First-principles data

Mg3PdGa2Al3 (space group P-62m, no. 189)
functional: PET-MAD-S 1.6 (machine-learned potential)
atomic volume: 18 A^3/atom

Y3TaRu4 (space group P4/mmm)
functional: r2SCAN
wavelength of the reflectance dip: 440 nm
reflectance at the local minimum of the reflection spectrum: 43 %

Ca2Zn6Ge3 (space group P-62m, no. 189), (11-20) surface plane
functional: r2SCAN
surface energy per unit area: 1.0 J m⁻²

Mn2TeSe2 (space group Immm)
functional: r2SCAN
shortest Mn–Se distance: 2.56 Å
shortest Mn–Te distance: 2.79 Å

MoF3 (space group R-3c, no. 167)
functional: r2SCAN+U
root-mean-square displacement of Mo along one axis at 298 K: 0.102 Å
root-mean-square displacement of F along one axis at 298 K: 0.135 Å

Hf3Pd2Al7 (space group R-3m)
functional: r2SCAN
ΔHf: -0.6 eV per atom

CaPt5Ge2 (space group Immm, no. 71)
functional: r2SCAN
principal EFG component Vzz at the Ca site: 1.97 ×10²¹ V/m²
Ca-site field-gradient asymmetry parameter: 0.16
Ca quadrupolar coupling magnitude: 1.94 MHz
highest pure quadrupole resonance frequency of calcium: 0.415 MHz
principal EFG component Vzz at the Ge site: 9.86 ×10²¹ V/m²
Ge-site field-gradient asymmetry parameter: 0.41

Zn2Ge (space group Fm-3m, no. 225), on the lattice of Zn2Si
functional: LDA
lowest q = 0 optical phonon frequency ν_opt (minus sign if imaginary): 147.7 1/cm

La2CoGaO6 (space group R-3, no. 148)
functional: r2SCAN+U
distance to the convex hull: 0.0 meV per atom
volumetric mass density: 7.34 g/cm³

SrMnIrGe2 (space group I-4m2, no. 119)
functional: r2SCAN
principal EFG component Vzz at the Sr site: -3.48 ×10²¹ V/m²
Sr-site field-gradient asymmetry parameter: 0.17
Sr quadrupolar coupling magnitude: 25.7 MHz
highest pure quadrupole resonance frequency of strontium: 4.27 MHz
principal EFG component Vzz at the Mn site: 1.18 ×10²¹ V/m²
Mn-site field-gradient asymmetry parameter: 0.58

zinc-blende ZnSe, interstitial lanthanum (La_i) diffusion, triply positive
functional: HSE06
ΔEm for 3D migration: 0.55 eV

PbHg3F8 (space group Pm-3m, no. 221)
functional: r2SCAN
me*: 2.10 m₀